Crystal; Symmetry; Case; Method; Remark; Result
VPt6Sb; P4/mmm; -; DFT-r2SCAN; -; "real dielectric function ε1(633 nm) 9.4; imaginary permittivity ε″ at 633 nm 34"
K2Mg(CO3)2 (potassium magnesium carbonate); R-3m, No. 166; holes; HSE06+SOC; -; "thermoelectric power (TEP) at 900 K with doping of 1e+18 per cubic centimetre 744 μV/K; thermoelectric power (TEP) at 900 K with doping of 1e+19 per cubic centimetre 546 μV/K; thermoelectric power (TEP) at 900 K with doping of 1e+20 per cubic centimetre 348 μV/K; thermoelectric power (TEP) at 900 K with doping of 1e+21 per cubic centimetre 159 μV/K"
Y15Ge16VO56; Cm, No. 8; -; DFT-r2SCAN; -; ΔEf -2.8 eV/atom
Ca2Ag3In2; C2/m; -; DFT-r2SCAN; -; "CIE 1976 lightness 88; colour parameter a* -1; CIE b* 7; metric chroma C*ab 7"
TiVO3; R-3; at 600 K; r²SCAN+U; -; "frequency ω at which the normalized cumulative κL of 100 nm grains reaches 50% 118 1/cm; frequency ω at which the normalized cumulative κL of 100 nm grains reaches 90% 274 1/cm"
VAlLa2O6; P21/c, No. 14; -; r²SCAN+U; without LO-TO splitting; maximum zone-center phonon frequency (no LO-TO splitting) 750 1/cm
NpCaRbBr6; P-31c, No. 163; -; r²SCAN+rVV10; -; saturation magnetic polarisation Js 0.14 T
ZnTi5Sb3; P63/mcm, No. 193; -; DFT-r2SCAN; -; "partial DOS of Ti 3d states at EF per eV and Ti atom 0.72; partial DOS of Zn 3d states at EF per eV and Zn atom 0.015; partial DOS of Sb 5s states at EF per eV and Sb atom 0.006; partial DOS of Sb 5p states at EF per eV and Sb atom 0.056"
Hf2PdO6; P212121, No. 19; -; DFT-r2SCAN; -; net magnetic moment μ 0.0 μB per atom
ZrICl; C2/m; sheet, 2 layers; r²SCAN+D3(BJ); -; cleavage energy 0.3 J m-2
YKO2; R-3m, No. 166; electrons; r²SCAN+SOC; -; "thermoelectric power (TEP) at 600 K with doping of 1e+18 per cubic centimetre -640 μV/K; thermoelectric power (TEP) at 600 K with doping of 1e+19 per cubic centimetre -442 μV/K; thermoelectric power (TEP) at 600 K with doping of 1e+20 per cubic centimetre -249 μV/K; thermoelectric power (TEP) at 600 K with doping of 1e+21 per cubic centimetre -90 μV/K"
Ni5GeS2; I4/mmm, No. 139; sheet, 1L; DFT (LDA); -; cleavage energy 0.5 J m-2
Cs2Mg(SCN)4·2H2O; C2/c, No. 15; -; r²SCAN+rVV10; -; "band gap pressure coefficient -74.1 meV/GPa; theoretical band gap volume deformation potential 1.41 eV; theoretical direct-gap volume deformation potential aV 1.45 eV; K 19.1 GPa"
GdLiPo2; R-3m, No. 166; -; r²SCAN+rVV10; -; net magnetic moment μ 0.0 μB per atom
Sc3O3Se; R-3, No. 148; -; r²SCAN shifted to the HSE06 gap; -; "refractive index at 589 nm (E ⊥ c) 1.99; refractive index nc at 589 nm 1.65"
GaAgLiF5; C2/c, No. 15; -; DFT-HSE06; -; theoretical Eg 4.6 eV